tetragonal MnFe5Co2 (I4/mmm), neutral B interstitial (B_{i}), 32-atom cell, from the pure elements
functional: r²SCAN
defect formation energy: 1.0 eV

Ca2Pd3Ag (R-3m), neutral Ag vacancy, 24-atom cell, from the pure elements
functional: vdW-DF2
remark: doubtful: it includes the strain energy of another functional's geometry
defect formation energy: 0.4 eV

PbCd3Se2Te2 (Pm), neutral Cd vacancy (site 1 of 3), 32-atom cell, from the pure elements
functional: GGA-PBEsol
defect formation energy: 1.8 eV

monoclinic YSc6InN8 (C2/m), neutral N-site vacancy (V_{N}) (next to 5 Sc and 1 Y), 32-atom cell, from the pure elements
functional: r2SCAN+SOC
remark: doubtful: it includes the strain energy of another functional's geometry
defect formation energy: 4.1 eV

orthorhombic Ga2Al5As7 (Imm2), neutral O interstitial (O_{i}), 28-atom cell, from the pure elements
functional: SevenNet-l3i5 (machine-learned potential)
defect formation energy: -1.4 eV

tetragonal CaZn2Sn2 (P4/nmm), neutral Sn on the Ca site (Sn_{Ca}), 30-atom cell, from the pure elements
functional: PET-OMAD-S (machine-learned potential)
defect formation energy: 2.4 eV

tetragonal Y2Rh3GaGe4 (P-4m2), neutral Ga on the Rh site (Ga_{Rh}) (5-fold site), 30-atom cell, from the pure elements
functional: HSE
remark: doubtful: it includes the strain energy of another functional's geometry
defect formation energy: 1.2 eV

monoclinic Ba2YB2O6Cl (P21/m), neutral Ba-site vacancy (V_{Ba}) (11-fold site), 48-atom cell, from the pure elements
functional: r2SCAN+rVV10
remark: doubtful: it includes the strain energy of another functional's geometry
defect formation energy: 9.5 eV

tetragonal Cd6SSe2Te3 (P-4m2), neutral Cd-site vacancy (V_{Cd}) (site 1 of 3), 24-atom cell, from the pure elements
functional: TM
remark: doubtful: it includes the strain energy of another functional's geometry
defect formation energy: 2.1 eV

orthorhombic BiSbS3 (Pnma), neutral Bi-site vacancy (V_{Bi}), Bi-rich
functional: r2SCAN+rVV10
defect formation energy: 2.9 eV

monoclinic InGa2P2Sb (Cm), neutral P on the In site (P_{In}), 36-atom cell, from the pure elements
functional: GGA-PBEsol
remark: doubtful
defect formation energy: 2.0 eV

rhombohedral AgScSe2 (R3m), neutral Ag-site vacancy (V_{Ag}), Ag-rich
functional: r2SCAN+rVV10
defect formation energy: 0.4 eV

K2NaTlI4 (P2/m), neutral I vacancy (next to 3 K, 2 Na and 1 Tl), 32-atom cell, from the pure elements
functional: MACE-MPA-0 (machine-learned potential)
defect formation energy: 2.3 eV

orthorhombic CuSbSnS4 (Imma), neutral H interstitial (H_{i}), 28-atom cell, from the pure elements
functional: r2SCAN+rVV10+SOC
defect formation energy: 0.5 eV

Ga6As5Sb (P3m1), neutral O interstitial, 36-atom cell, from the pure elements
functional: HSE
remark: doubtful: it includes the strain energy of another functional's geometry
defect formation energy: -1.0 eV

hexagonal LaCoNi (P-6m2), neutral Co on the La site (Co_{La}), 24-atom cell, from the pure elements
functional: MACE-MPA-0 (machine-learned potential)
defect formation energy: 3.8 eV

PrCu4Al8 (I4/mmm), neutral Cu vacancy, Cu-rich
functional: r²SCAN
defect formation energy: 1.1 eV

Pd2AuSnSb (P3m1), neutral Sb vacancy, 30-atom cell, from the pure elements
functional: HSE
remark: doubtful: it includes the strain energy of another functional's geometry
defect formation energy: 1.3 eV

orthorhombic ordered BaIn0.5Ga1.5 (Fmmm), neutral Ga-site vacancy (V_{Ga}) (site 2 of 2), 24-atom cell, from the pure elements
functional: r2SCAN+D3(BJ)
defect formation energy: 1.7 eV

Sr8Al7 (P213), neutral Sr vacancy, site 12b at 0.05 0.76 0.19, Sr-rich
functional: r²SCAN
defect formation energy: 1.8 eV

orthorhombic Ga4N3P (Pmn21), neutral Li interstitial (Li_{i}), 32-atom cell, from the pure elements
functional: r²SCAN
defect formation energy: 1.6 eV

monoclinic RuCu4Al5 (Cm), neutral H interstitial (H_{i}), 30-atom cell, from the pure elements
functional: HSE
remark: doubtful: it includes the strain energy of another functional's geometry
defect formation energy: 0.0 eV

HgCd4Se5 (R3m), neutral Hg vacancy, Hg-rich
functional: r2SCAN+rVV10
defect formation energy: 2.0 eV

SmZn12 (I4/mmm), neutral Sm vacancy, Sm-rich
functional: r²SCAN
defect formation energy: 4.0 eV